{"compound": "tetragonal NbRh₂Pd", "space_group": "P4/mmm", "method": "r²SCAN", "Nb 4d partial density of states at the Fermi level per eV per Nb atom": 0.27, "Rh 4d partial density of states at the Fermi level per eV per Rh atom": 1.10, "Pd 4d partial density of states at the Fermi level per eV per Pd atom": 0.72}
{"compound": "ScSe", "space_group": "P63/mmc", "method": "r²SCAN", "current spin polarization (I_maj − I_min)/(I_maj + I_min) [%]": 0.00, "min. plasma freq. over all directions [eV]": 3.12, "max. eigenvalue of the ωp tensor [eV]": 4.47, "ρλ figure of merit [10⁻¹⁶ Ω m²]": 16.5, "resistivity × electron MFP, best axis [10⁻¹⁶ Ω m²]": 10.7, "highest ρλ among the transport axes [10⁻¹⁶ Ω m²]": 22.6}
{"compound": "P-6m2 NbN(10-11) on top of Pmc2₁ AlGaN₂(010) [wurtzite (10-10)]", "method": "r2SCAN+rVV10 with HSE06 band edges", "remark": "this method failed a lab check: a barrier's change between two metals on one substrate", "Ec − EF at the interface [eV]": 1.71, "EF − Ev at the interface [eV]": 2.68}
{"compound": "orthorhombic La₄SbTeSe₂", "space_group": "Imma", "method": "r2SCAN+rVV10", "reflectivity at 450 nm [%]": 26, "reflectivity at 550 nm [%]": 24, "reflectivity at 633 nm [%]": 19, "reflectivity at 650 nm [%]": 18}
{"compound": "AlₓGa₁₋ₓSb (x = 0.3125)/AlₓGa₁₋ₓSb (x = 0.4375) (substrate: GaSb(001))", "method": "HSE06 + SOC", "CBM of Al₀.₄₃₇₅Ga₀.₅₆₂₅Sb relative to Al₀.₃₁₂₅Ga₀.₆₈₇₅Sb [eV]": 0.083, "VBM of Al₀.₃₁₂₅Ga₀.₆₈₇₅Sb relative to Al₀.₄₃₇₅Ga₀.₅₆₂₅Sb [eV]": 0.053, "computed bandgap of Al₀.₃₁₂₅Ga₀.₆₈₇₅Sb [eV]": 0.984, "computed bandgap of Al₀.₄₃₇₅Ga₀.₅₆₂₅Sb [eV]": 1.120}
{"compound": "orthorhombic Ba₂Cu₃Au", "space_group": "Fmmm", "method": "r²SCAN", "bulk modulus B [GPa]": 47}
{"compound": "Y7Ge", "space_group": "Fm-3m", "method": "r²SCAN", "formation energy from the elements [eV per atom]": -0.03}
{"compound": "PbPa2MoO8", "space_group": "Cmmm", "method": "r²SCAN", "5f orbital population per Pa atom (occupied states)": 1.5, "centroid of the occupied Pa 5f PDOS (E_VBM = 0) [eV]": -3.74, "4d orbital population per Mo atom (occupied states)": 3.7, "centroid of the occupied Mo 4d PDOS (E_VBM = 0) [eV]": -3.42, "2p orbital population per O atom (occupied states)": 4.7, "centroid of the occupied O 2p PDOS (E_VBM = 0) [eV]": -4.17}
{"compound": "monolayer BiOBr on Mg(0001)", "method": "r2SCAN+rVV10", "unrelaxed work of separation W_sep [J/m²]": 0.248, "interfacial separation d_int [Å]": 3.38, "work function Φ of the contact [eV]": 3.90, "sheet-induced vacuum level shift [eV]": 0.403}
{"compound": "rhombohedral NaInSe₂", "space_group": "R-3m", "method": "B3LYP", "formation energy from the elements [eV per atom]": -0.93}
{"compound": "stannite-type Cu₂CdSnTe₄", "system": "Ho_Cd defect", "method": "HSE", "remark": "4f levels left out", "(+/0) level relative to the valence band maximum [eV]": 0.69, "(+/0) level's depth below the conduction band minimum [eV]": 0.02}
{"compound": "tetragonal RbGaTe₂", "space_group": "I4/mcm", "method": "rVV10", "volume per atom [Å³ per atom]": 34.7}
{"compound": "tetragonal LaAgOS", "space_group": "P4/nmm", "system": "free holes", "method": "HSE06 + SOC", "S (600 K, doping 1e+18 cm⁻³) [μV/K]": 649, "S (600 K, doping 1e+19 cm⁻³) [μV/K]": 451, "S (600 K, doping 1e+20 cm⁻³) [μV/K]": 259, "S (600 K, doping 1e+21 cm⁻³) [μV/K]": 100}
{"compound": "cubic Ti₃Zn", "space_group": "Pm-3n", "method": "r²SCAN", "modulus of elasticity in shear [GPa]": 67.8, "E [GPa]": 170, "Poisson coefficient": 0.25, "ρ_calc [g cm⁻³]": 5.43, "bulk modulus B [GPa]": 115, "universal anisotropy index A^U": 0.09}
{"compound": "tetragonal ZrCo₂B₂", "space_group": "I4/mmm", "method": "r²SCAN", "remark": "metallic, and in good metals electrons carry most of the heat", "bulk/shear modulus ratio": 1.42, "longitudinal speed of sound [km/s]": 7.93, "shear-wave speed cs [km/s]": 4.78, "mean sound speed [km/s]": 5.29, "Debye temperature [K]": 725, "amorphous limit of the lattice thermal conductivity [W/m-K]": 2.1}
{"compound": "cubic Zr₆PtZn", "space_group": "Pm-3", "method": "GGA-PBEsol", "remark": "doubtful", "electron-phonon coupling strength λ": 1.087, "electron MFP at 300 K [nm]": 1.473}
{"compound": "rhombohedral Rb₄Y₃PaS₈", "space_group": "R-3m", "method": "r2SCAN+rVV10", "spontaneous magnetization [T]": 0.044, "spin polarization ratio at the Fermi level [%]": 69}
{"compound": "In4Se3S", "space_group": "Pmn21", "method": "r2SCAN+rVV10", "dE_g/dP [meV/GPa]": -480, "computed bandgap volume deformation potential αV [eV]": 6.57, "bulk modulus B [GPa]": 13.7}
{"compound": "tetragonal InAl₄P₃As₂", "space_group": "I-4m2", "method": "LDA", "directionally averaged hole effective mass (harmonic mean) [m0]": 0.293, "G_VRH [GPa]": 42.19, "aggregate Young's modulus Y (VRH) [GPa]": 107.5, "single-crystal elastic constant C11 [GPa]": 145.4, "single-crystal elastic constant C12 [GPa]": 33.93}
{"compound": "Fd-3m Ge(110) with a Pnma Nd₂S₃(101) overlayer, lattice match 2", "method": "r2SCAN+rVV10 with HSE06 band edges", "remark": "4f levels left out", "VBM of Nd₂S₃ relative to Ge [eV]": -1.42, "CBM of Nd₂S₃ relative to Ge [eV]": -0.664}
{"compound": "monoclinic Ti₂Zn₂Al₇", "space_group": "C2/m", "method": "r²SCAN", "formation energy from the elements [eV per atom]": -0.22}
{"compound": "orthorhombic ordered CdS₀.₇₅Se₀.₂₅", "space_group": "Amm2", "method": "r²SCAN", "remark": "without LO-TO splitting", "highest phonon wavenumber at q = 0 (without LO–TO splitting) [cm-1]": 288}
{"compound": "monoclinic C₄H₆DyFO₆(11-1) slab", "space_group": "C2/m", "system": "half a layer of H₄O₂ termination above H", "method": "r2SCAN+rVV10", "remark": "4f levels left out", "energy of occupied surface states above the valence band maximum [eV]": 0.35, "half the trace of the surface stress tensor (tensile positive) [N/m]": 0.7}
{"compound": "tetragonal Hf₄Ti₂RhIr₅Bi₂Sb₄", "space_group": "P-4m2", "method": "Meep, on r2SCAN with the gap of HSE06", "WGP extinction ratio at 365 nm [dB]": 66.2, "wire-grid transmission for the passed polarisation at 365 nm [%]": 57}